crystal, space group, functional, result
rhombohedral BiI3, R-3, r2SCAN+rVV10, √⟨u_c²⟩ of Bi at 298 K 0.169 Å; √⟨u_c²⟩ of I at 298 K 0.175 Å
MnGeSe4, P2/m, r2SCAN+rVV10, rms vibrational amplitude of Se in the a direction at 298 K 0.093 Å; root mean square displacement (RMSD) of Se along the crystallographic b axis at 298 K 0.095 Å; √⟨u_c²⟩ of Se at 298 K 0.116 Å
BaGa2Te2S2, Cccm, r2SCAN+rVV10, rms vibrational amplitude of Te in the a direction at 298 K 0.109 Å; root mean square displacement (RMSD) of Te along the crystallographic b axis at 298 K 0.146 Å; √⟨u_c²⟩ of Te at 298 K 0.107 Å; rms vibrational amplitude of S in the a direction at 298 K 0.114 Å; root mean square displacement (RMSD) of S along the crystallographic b axis at 298 K 0.120 Å; √⟨u_c²⟩ of S at 298 K 0.131 Å
ordered CaHf0.5Zr0.5N2, P2/m, r2SCAN, rms vibrational amplitude of Ca in the a direction at 298 K 0.065 Å; root mean square displacement (RMSD) of Ca along the crystallographic b axis at 298 K 0.065 Å; √⟨u_c²⟩ of Ca at 298 K 0.064 Å; rms vibrational amplitude of Hf in the a direction at 298 K 0.057 Å; root mean square displacement (RMSD) of Hf along the crystallographic b axis at 298 K 0.058 Å; √⟨u_c²⟩ of Hf at 298 K 0.057 Å
NdCrOS2, C2/m, r2SCAN, rms vibrational amplitude of Nd in the a direction at 298 K 0.080 Å; root mean square displacement (RMSD) of Nd along the crystallographic b axis at 298 K 0.062 Å; √⟨u_c²⟩ of Nd at 298 K 0.069 Å; rms vibrational amplitude of Cr in the a direction at 298 K 0.065 Å; root mean square displacement (RMSD) of Cr along the crystallographic b axis at 298 K 0.068 Å; √⟨u_c²⟩ of Cr at 298 K 0.071 Å
Na5PaS5, C2/m, r2SCAN, rms vibrational amplitude of Na in the a direction at 298 K 0.138 Å; root mean square displacement (RMSD) of Na along the crystallographic b axis at 298 K 0.143 Å; √⟨u_c²⟩ of Na at 298 K 0.140 Å; rms vibrational amplitude of Pa in the a direction at 298 K 0.086 Å; root mean square displacement (RMSD) of Pa along the crystallographic b axis at 298 K 0.081 Å; √⟨u_c²⟩ of Pa at 298 K 0.086 Å
Al2SiO4F2, Pnma, r2SCAN, rms vibrational amplitude of Al in the a direction at 298 K 0.056 Å; root mean square displacement (RMSD) of Al along the crystallographic b axis at 298 K 0.055 Å; √⟨u_c²⟩ of Al at 298 K 0.058 Å; rms vibrational amplitude of Si in the a direction at 298 K 0.050 Å; root mean square displacement (RMSD) of Si along the crystallographic b axis at 298 K 0.050 Å; √⟨u_c²⟩ of Si at 298 K 0.050 Å
orthorhombic MoGe2, -, r2SCAN, rms vibrational amplitude of Mo in the a direction at 298 K 0.051 Å; root mean square displacement (RMSD) of Mo along the crystallographic b axis at 298 K 0.051 Å; √⟨u_c²⟩ of Mo at 298 K 0.048 Å; rms vibrational amplitude of Ge in the a direction at 298 K 0.062 Å; root mean square displacement (RMSD) of Ge along the crystallographic b axis at 298 K 0.062 Å; √⟨u_c²⟩ of Ge at 298 K 0.064 Å
Pb(OH)Cl, Pnma, r2SCAN, rms vibrational amplitude of Pb in the a direction at 298 K 0.147 Å; root mean square displacement (RMSD) of Pb along the crystallographic b axis at 298 K 0.138 Å; √⟨u_c²⟩ of Pb at 298 K 0.174 Å; rms vibrational amplitude of O in the a direction at 298 K 0.130 Å; root mean square displacement (RMSD) of O along the crystallographic b axis at 298 K 0.139 Å; √⟨u_c²⟩ of O at 298 K 0.141 Å
CuGa3As2Te2, P-4m2, r2SCAN+rVV10, √⟨u_c²⟩ of Te at 298 K 0.093 Å; root-mean-square displacement of tellurium perpendicular to the c axis at 298 K 0.097 Å
Sr2FeTaO6, P21/c, r2SCAN+U, rms vibrational amplitude of Sr in the a direction at 298 K 0.082 Å; root mean square displacement (RMSD) of Sr along the crystallographic b axis at 298 K 0.089 Å; √⟨u_c²⟩ of Sr at 298 K 0.083 Å; rms vibrational amplitude of Fe in the a direction at 298 K 0.061 Å; root mean square displacement (RMSD) of Fe along the crystallographic b axis at 298 K 0.061 Å; √⟨u_c²⟩ of Fe at 298 K 0.061 Å
alpha-MgSO4, -, r2SCAN, rms vibrational amplitude of O in the a direction at 298 K 0.084 Å; root mean square displacement (RMSD) of O along the crystallographic b axis at 298 K 0.087 Å; √⟨u_c²⟩ of O at 298 K 0.089 Å
BeCdSn2As4, I-4, r2SCAN+rVV10, √⟨u_c²⟩ of Be at 298 K 0.108 Å; root-mean-square displacement of beryllium perpendicular to the c axis at 298 K 0.110 Å; √⟨u_c²⟩ of Cd at 298 K 0.117 Å; root-mean-square displacement of cadmium perpendicular to the c axis at 298 K 0.117 Å; √⟨u_c²⟩ of Sn at 298 K 0.095 Å; root-mean-square displacement of tin perpendicular to the c axis at 298 K 0.099 Å
CaNiIn2, Cmcm, r2SCAN, rms vibrational amplitude of Ca in the a direction at 298 K 0.106 Å; root mean square displacement (RMSD) of Ca along the crystallographic b axis at 298 K 0.099 Å; √⟨u_c²⟩ of Ca at 298 K 0.106 Å; rms vibrational amplitude of Ni in the a direction at 298 K 0.091 Å; root mean square displacement (RMSD) of Ni along the crystallographic b axis at 298 K 0.100 Å; √⟨u_c²⟩ of Ni at 298 K 0.092 Å
NaCoF3, Cmcm, r2SCAN+U, rms vibrational amplitude of F in the a direction at 298 K 0.100 Å; root mean square displacement (RMSD) of F along the crystallographic b axis at 298 K 0.106 Å; √⟨u_c²⟩ of F at 298 K 0.109 Å
YSc2AlS6, R3, r2SCAN, √⟨u_c²⟩ of S at 298 K 0.095 Å; root-mean-square displacement of sulfur perpendicular to the c axis at 298 K 0.089 Å
Ba2CuPO, P21/m, r2SCAN, rms vibrational amplitude of P in the a direction at 298 K 0.101 Å; root mean square displacement (RMSD) of P along the crystallographic b axis at 298 K 0.084 Å; √⟨u_c²⟩ of P at 298 K 0.109 Å; rms vibrational amplitude of O in the a direction at 298 K 0.101 Å; root mean square displacement (RMSD) of O along the crystallographic b axis at 298 K 0.109 Å; √⟨u_c²⟩ of O at 298 K 0.130 Å
Ag2PO3F, C2/c, r2SCAN, rms vibrational amplitude of O in the a direction at 298 K 0.147 Å; root mean square displacement (RMSD) of O along the crystallographic b axis at 298 K 0.157 Å; √⟨u_c²⟩ of O at 298 K 0.166 Å; rms vibrational amplitude of F in the a direction at 298 K 0.188 Å; root mean square displacement (RMSD) of F along the crystallographic b axis at 298 K 0.180 Å; √⟨u_c²⟩ of F at 298 K 0.153 Å
wakefieldite-(Nd) (NdVO4), -, r2SCAN, √⟨u_c²⟩ of Nd at 298 K 0.060 Å; root-mean-square displacement of neodymium perpendicular to the c axis at 298 K 0.078 Å; √⟨u_c²⟩ of V at 298 K 0.056 Å; root-mean-square displacement of vanadium perpendicular to the c axis at 298 K 0.078 Å; √⟨u_c²⟩ of O at 298 K 0.084 Å; root-mean-square displacement of oxygen perpendicular to the c axis at 298 K 0.108 Å
hexagonal Dy(OH)3, -, r2SCAN, √⟨u_c²⟩ of Dy at 298 K 0.065 Å; root-mean-square displacement of dysprosium perpendicular to the c axis at 298 K 0.080 Å; √⟨u_c²⟩ of O at 298 K 0.097 Å; root-mean-square displacement of oxygen perpendicular to the c axis at 298 K 0.093 Å; √⟨u_c²⟩ of H at 298 K 0.237 Å; root-mean-square displacement of hydrogen perpendicular to the c axis at 298 K 0.155 Å
Ba4TeSeI2, P2/m, r2SCAN+rVV10, rms vibrational amplitude of Se in the a direction at 298 K 0.117 Å; root mean square displacement (RMSD) of Se along the crystallographic b axis at 298 K 0.113 Å; √⟨u_c²⟩ of Se at 298 K 0.128 Å; rms vibrational amplitude of I in the a direction at 298 K 0.135 Å; root mean square displacement (RMSD) of I along the crystallographic b axis at 298 K 0.130 Å; √⟨u_c²⟩ of I at 298 K 0.122 Å
Cu4TiTe4, I-42m, r2SCAN, √⟨u_c²⟩ of Cu at 298 K 0.114 Å; root-mean-square displacement of copper perpendicular to the c axis at 298 K 0.120 Å; √⟨u_c²⟩ of Ti at 298 K 0.081 Å; root-mean-square displacement of titanium perpendicular to the c axis at 298 K 0.084 Å; √⟨u_c²⟩ of Te at 298 K 0.098 Å; root-mean-square displacement of tellurium perpendicular to the c axis at 298 K 0.098 Å
DyAl3, R-3m, r2SCAN, √⟨u_c²⟩ of Dy at 298 K 0.071 Å; root-mean-square displacement of dysprosium perpendicular to the c axis at 298 K 0.066 Å; √⟨u_c²⟩ of Al at 298 K 0.080 Å; root-mean-square displacement of aluminum perpendicular to the c axis at 298 K 0.087 Å
Ca3AsP, P21/c, r2SCAN+rVV10, rms vibrational amplitude of P in the a direction at 298 K 0.096 Å; root mean square displacement (RMSD) of P along the crystallographic b axis at 298 K 0.092 Å; √⟨u_c²⟩ of P at 298 K 0.097 Å
NaCo(SO4)F·2H2O, P21/m, r2SCAN+U, rms vibrational amplitude of O in the a direction at 298 K 0.121 Å; root mean square displacement (RMSD) of O along the crystallographic b axis at 298 K 0.140 Å; √⟨u_c²⟩ of O at 298 K 0.123 Å; rms vibrational amplitude of F in the a direction at 298 K 0.116 Å; root mean square displacement (RMSD) of F along the crystallographic b axis at 298 K 0.089 Å; √⟨u_c²⟩ of F at 298 K 0.129 Å
MoIr3, P63/mmc, r2SCAN, √⟨u_c²⟩ of Mo at 298 K 0.048 Å; root-mean-square displacement of molybdenum perpendicular to the c axis at 298 K 0.047 Å; √⟨u_c²⟩ of Ir at 298 K 0.048 Å; root-mean-square displacement of iridium perpendicular to the c axis at 298 K 0.047 Å
ordered Ga0.5Al0.5CrO3, R3, r2SCAN+U, √⟨u_c²⟩ of Ga at 298 K 0.060 Å; root-mean-square displacement of gallium perpendicular to the c axis at 298 K 0.056 Å; √⟨u_c²⟩ of Al at 298 K 0.059 Å; root-mean-square displacement of aluminum perpendicular to the c axis at 298 K 0.056 Å; √⟨u_c²⟩ of Cr at 298 K 0.052 Å; root-mean-square displacement of chromium perpendicular to the c axis at 298 K 0.050 Å
MgZn2-type Cu2Cd, -, r2SCAN, √⟨u_c²⟩ of Cu at 298 K 0.095 Å; root-mean-square displacement of copper perpendicular to the c axis at 298 K 0.097 Å; √⟨u_c²⟩ of Cd at 298 K 0.094 Å; root-mean-square displacement of cadmium perpendicular to the c axis at 298 K 0.101 Å
K2CoS2, Ibam, r2SCAN+rVV10, rms vibrational amplitude of S in the a direction at 298 K 0.138 Å; root mean square displacement (RMSD) of S along the crystallographic b axis at 298 K 0.131 Å; √⟨u_c²⟩ of S at 298 K 0.116 Å